Compound & Symmetry & Method & Remark & Result \\
\hline
K$_2$CdPb intermetallic & Cmcm & HSE06 with spin–orbit coupling & - & σ$_c$/τ (undoped, 300 K) 0.0059 ×10¹⁸ per Ω m s; σ$_c$/τ (undoped, 600 K) 0.62 ×10¹⁸ per Ω m s; σ$_c$/τ (undoped, 900 K) 3.9 ×10¹⁸ per Ω m s \\
HgPdP$_2$O$_7$ & C2/c & r2SCAN with spin–orbit coupling & The undoped crystal's own electrons and holes change the coefficient by 10 μV/K or more up to 10¹⁸ per cm³ at 900 K, and the second set's often at heavier doping and lower temperature too. Those values hang on the gap, and on giving electrons and holes the same relaxation time. r2SCAN usually makes a gap too narrow. HSE06 gives these bands a gap of 3.38 eV; The holes are so heavy that they may hop rather than move in bands, which the calculation assumes & relaxation-time-normalized electrical conductivity of the undoped crystal along its most conductive axis at 900 K 0.00083 ×10¹⁸ per Ω m s; σ/τ (no doping, second principal direction, T = 900 K) 0.00017 ×10¹⁸ per Ω m s; σ$_3$/τ (undoped, 900 K) 0.00014 ×10¹⁸ per Ω m s \\
silver indium aluminum selenide (Ag$_2$InAlSe$_4$) & I-4 & r2SCAN with spin–orbit coupling & The undoped crystal's own electrons and holes change the coefficient by 10 μV/K or more up to 10¹⁸ per cm³ at 900 K, and the second set's often at heavier doping and lower temperature too. Those values hang on the gap, and on giving electrons and holes the same relaxation time. r2SCAN usually makes a gap too narrow. HSE06 gives these bands a gap of 1.57 eV & undoped electrical conductivity over relaxation time along the a axis at 600 K 0.00024 ×10¹⁸ per Ω m s; undoped electrical conductivity over relaxation time along the a axis at 900 K 0.014 ×10¹⁸ per Ω m s; σ$_c$/τ (undoped, 600 K) 0.00024 ×10¹⁸ per Ω m s; σ$_c$/τ (undoped, 900 K) 0.014 ×10¹⁸ per Ω m s \\
AgCuHgGeSe$_4$ & I-4 & r2SCAN with spin–orbit coupling & The undoped crystal's own electrons and holes change the coefficient by 10 μV/K or more up to 10¹⁹ per cm³ at 300 K, up to 10²⁰ at 600 K and up to 10²⁰ at 900 K, and the second set's often at heavier doping and lower temperature too. Those values, of which some even have their sign reversed, hang on the gap, and on giving electrons and holes the same relaxation time. r2SCAN can close a real gap & undoped electrical conductivity over relaxation time along the a axis at 300 K 0.68 ×10¹⁸ per Ω m s; undoped electrical conductivity over relaxation time along the a axis at 600 K 1.9 ×10¹⁸ per Ω m s; undoped electrical conductivity over relaxation time along the a axis at 900 K 4.2 ×10¹⁸ per Ω m s; σ$_c$/τ (undoped, 300 K) 0.68 ×10¹⁸ per Ω m s; σ$_c$/τ (undoped, 600 K) 2.0 ×10¹⁸ per Ω m s; σ$_c$/τ (undoped, 900 K) 3.9 ×10¹⁸ per Ω m s \\
Ca3Ir(CN)3 & P63/m & r2SCAN with spin–orbit coupling & The undoped crystal's own electrons and holes change the coefficient by 10 μV/K or more up to 10¹⁸ per cm³ at 600 K and up to 10¹⁹ at 900 K, and the second set's often at heavier doping and lower temperature too. Those values, of which some even have their sign reversed, hang on the gap, and on giving electrons and holes the same relaxation time. r2SCAN usually makes a gap too narrow. HSE06 gives these bands a gap of 1.43 eV & undoped electrical conductivity over relaxation time along the a axis at 600 K 0.0019 ×10¹⁸ per Ω m s; undoped electrical conductivity over relaxation time along the a axis at 900 K 0.066 ×10¹⁸ per Ω m s; σ$_c$/τ (undoped, 600 K) 0.00074 ×10¹⁸ per Ω m s; σ$_c$/τ (undoped, 900 K) 0.024 ×10¹⁸ per Ω m s \\
gold phosphide (AuP) & Imma & HSE06 with spin–orbit coupling & - & intrinsic conductivity per unit relaxation time (σ/τ) at T = 900 K 0.012 ×10¹⁸ per Ω m s \\
LaBiO$_2$Te & I4mm & HSE06 with spin–orbit coupling & - & intrinsic conductivity per unit relaxation time (σ/τ) at T = 600 K 0.00064 ×10¹⁸ per Ω m s; intrinsic conductivity per unit relaxation time (σ/τ) at T = 900 K 0.029 ×10¹⁸ per Ω m s \\
GeP$_2$Se$_6$ & R3 & r2SCAN with spin–orbit coupling & The undoped crystal's own electrons and holes change the coefficient by 10 μV/K or more up to 10¹⁸ per cm³ at 600 K and up to 10²⁰ at 900 K, and the second set's often at heavier doping and lower temperature too. Those values, of which some even have their sign reversed, hang on the gap, and on giving electrons and holes the same relaxation time. r2SCAN usually makes a gap too narrow. HSE06 gives these bands a gap of 1.01 eV & undoped electrical conductivity over relaxation time along the a axis at 600 K 0.038 ×10¹⁸ per Ω m s; undoped electrical conductivity over relaxation time along the a axis at 900 K 0.39 ×10¹⁸ per Ω m s; σ$_c$/τ (undoped, 600 K) 0.021 ×10¹⁸ per Ω m s; σ$_c$/τ (undoped, 900 K) 0.21 ×10¹⁸ per Ω m s \\
WTe2 & R3m & r2SCAN with spin–orbit coupling & The undoped crystal's own electrons and holes change the coefficient by 10 μV/K or more up to 10¹⁹ per cm³ at 900 K, and the second set's often at heavier doping and lower temperature too. Those values hang on the gap, and on giving electrons and holes the same relaxation time. r2SCAN usually makes a gap too narrow. HSE06 gives these bands a gap of 0.96 eV & undoped electrical conductivity over relaxation time along the a axis at 600 K 0.0077 ×10¹⁸ per Ω m s; undoped electrical conductivity over relaxation time along the a axis at 900 K 0.17 ×10¹⁸ per Ω m s; σ$_c$/τ (undoped, 600 K) 0.0020 ×10¹⁸ per Ω m s; σ$_c$/τ (undoped, 900 K) 0.048 ×10¹⁸ per Ω m s \\
HfGa2 & I41/amd & r2SCAN with spin–orbit coupling & The undoped crystal's own electrons and holes change the coefficient by 10 μV/K or more up to 10²¹ per cm³ at 300 K, up to 10²¹ at 600 K and up to 10²¹ at 900 K, and the second set's often at heavier doping and lower temperature too. Those values hang on the overlap, and on giving electrons and holes the same relaxation time. HSE06 gives these bands no gap & intrinsic conductivity per unit relaxation time (σ/τ) at T = 300 K 330 ×10¹⁸ per Ω m s; intrinsic conductivity per unit relaxation time (σ/τ) at T = 600 K 330 ×10¹⁸ per Ω m s; intrinsic conductivity per unit relaxation time (σ/τ) at T = 900 K 330 ×10¹⁸ per Ω m s \\
copper cadmium oxide (Cu$_2$CdO$_4$) & I4$_1$/amd & r2SCAN with spin–orbit coupling & The undoped crystal's own electrons and holes change the coefficient by 10 μV/K or more up to 10¹⁹ per cm³ at 600 K and up to 10²⁰ at 900 K, and the second set's often at heavier doping and lower temperature too. Those values, of which some even have their sign reversed, hang on the gap, and on giving electrons and holes the same relaxation time. r2SCAN usually makes a gap too narrow. HSE06 gives these bands a gap of 2.40 eV & undoped electrical conductivity over relaxation time along the a axis at 600 K 0.016 ×10¹⁸ per Ω m s; undoped electrical conductivity over relaxation time along the a axis at 900 K 0.37 ×10¹⁸ per Ω m s; σ$_c$/τ (undoped, 600 K) 0.0038 ×10¹⁸ per Ω m s; σ$_c$/τ (undoped, 900 K) 0.078 ×10¹⁸ per Ω m s \\
Sn$_3$As$_2$Te$_2$S$_4$ & R-3m & HSE06 with spin–orbit coupling & - & intrinsic conductivity per unit relaxation time (σ/τ) at T = 300 K 0.052 ×10¹⁸ per Ω m s; intrinsic conductivity per unit relaxation time (σ/τ) at T = 600 K 0.71 ×10¹⁸ per Ω m s; intrinsic conductivity per unit relaxation time (σ/τ) at T = 900 K 2.3 ×10¹⁸ per Ω m s \\